Formula & Space group & Theory & Result \\
\hline
PuYBa₂S₆ & P2₁/c, No. 14 & r²SCAN+rVV10 & unit cell volume (Z = 2) 540.8 Å³ \\
Ga₃PAs₂ & P3m1, No. 156 & MACE-MPA-0 (machine-learned potential) & unit cell volume 136.1 Å³; number of formula units Z 1; volume per atom 22.68 Å³ \\
GaCs₃Se₃ & P2₁/c, No. 14 & r²SCAN+rVV10 & unit cell volume 1035 Å³; number of atoms in the cell 28; volume per atom 36.98 Å³ \\
Zr₄Si₂CN & P-3m1, No. 164 & MS1 & unit cell volume 126.5 Å³; number of formula units Z 1 \\
Ba₂NH & P-3m1, No. 164 & MACE-MPA-0 (machine-learned potential) & unit cell volume (Z = 1) 97.59 Å³ \\
AlAsSiS & P3m1, No. 156 & r²SCAN+D3(BJ) & unit cell volume (4 atoms) 89.67 Å³ \\
CrNbGe & P3m1, No. 156 & PBEsol & unit cell volume (Z = 1) 46.05 Å³ \\
C7H4Br2O & P21/m & HSE06+D3 & unit cell volume 373.6 Å³; number of atoms in the cell 28; volume per atom 13.34 Å³ \\
Pt₂MnCr & P4/mmm, No. 123 & r2SCAN & unit cell volume (4 atoms) 57.92 Å³; volume per atom 14.48 Å³ \\
K₄Rb₈As₃P & Imm2, No. 44 & SG4 & unit cell volume (32 atoms) 1266 Å³ \\
Sr₂P₂F₁₃Cl & C2, No. 5 & r2SCAN & unit cell volume 523.1 Å³; number of atoms in the cell 36; volume per atom 14.53 Å³ \\
SnHgCs₂ & Cmcm, No. 63 & r2SCAN & unit cell volume 746.6 Å³; number of formula units Z 4; volume per atom 46.66 Å³ \\